First-principles data

When I$_3$O$_9$Sc [R-3] is calculated with r²SCAN+rVV10, the E$_{exf}$ is 35.8 meV/Å², the exfoliation energy E$_{exf}$ is 113 meV/atom and the monolayer ionization energy is 7.21 eV.

When Ba2MnNi2 [P-3m1] is calculated with r²SCAN+rVV10, the E$_{exf}$ is 38.3 meV/Å² and the non-dispersion part of the exfoliation energy is 29.0 meV/Å².

We ran r²SCAN+rVV10 on Ag$_2$Te [P-3m1] and found that its E$_{exf}$ is 23.6 meV/Å², its exfoliation energy E$_{exf}$ is 75 meV/atom, its monolayer ionization energy is 4.83 eV and its monolayer electron affinity is 4.11 eV.

We ran r²SCAN+D4 on alpha-GeTe [R3m] and found that its E$_{exf}$ is 21.7 meV/Å² and its non-dispersion part of the exfoliation energy is 11.1 meV/Å².

We ran r²SCAN+rVV10 on AlNi$_5$Se$_2$ [I4/mmm] and found that its E$_{exf}$ is 26.9 meV/Å², its exfoliation energy E$_{exf}$ is 42 meV/atom, its monolayer density of states at the Fermi level is 0.34 per eV per atom, its work function of the layer is 4.96 eV and its layer thickness between outermost atomic planes is 6.49 angstrom.

When Cl$_2$NiO$_8$ [R-3] is calculated with r²SCAN+rVV10, the E$_{exf}$ is 12.1 meV/Å², the exfoliation energy E$_{exf}$ is 21 meV/atom, the monolayer ionization energy is 8.60 eV and the monolayer electron affinity is 5.47 eV.

When I$_4$NaO$_{12}$Y [Cc] is calculated with r²SCAN+rVV10, the E$_{exf}$ is 58.4 meV/Å², the exfoliation energy E$_{exf}$ is 56 meV/atom and the vacuum level difference between the two sides of the monolayer is 0.17 eV.

When Ba6RhAu [C2/m] is calculated with r²SCAN+rVV10, the E$_{exf}$ is 36.5 meV/Å², the exfoliation energy E$_{exf}$ is 266 meV/atom, the monolayer density of states at the Fermi level is 0.87 per eV per atom, the work function of the layer is 2.33 eV and the layer thickness between outermost atomic planes is 4.21 angstrom.

We ran r²SCAN+rVV10 on MnS$_4$Sn [P2/m] and found that its E$_{exf}$ is 17.0 meV/Å², its exfoliation energy E$_{exf}$ is 61 meV/atom and its exfoliation energy E$_{exf}$ referenced to a more stable stacking sequence is 18.6 meV/Å².

When RuSe [P4/nmm] is calculated with r²SCAN+rVV10, the E$_{exf}$ is 25.3 meV/Å², the exfoliation energy E$_{exf}$ is 99 meV/atom, the monolayer density of states at the Fermi level is 0.37 per eV per atom, the work function of the layer is 4.40 eV and the layer thickness between outermost atomic planes is 2.76 angstrom.

When CNb$_2$Se$_2$ [R-3m] is calculated with r²SCAN+rVV10, the E$_{exf}$ is 23.6 meV/Å², the exfoliation energy E$_{exf}$ is 45 meV/atom, the exfoliation energy E$_{exf}$ referenced to a more stable stacking sequence is 25.6 meV/Å², the monolayer density of states at the Fermi level is 0.18 per eV per atom and the work function of the layer is 5.27 eV.

When I$_4$Mn$_3$O$_4$Sb$_2$ [Cmce] is calculated with r²SCAN+U+rVV10, the E$_{exf}$ is 14.6 meV/Å², the exfoliation energy E$_{exf}$ is 55 meV/atom and the monolayer ionization energy is 5.91 eV.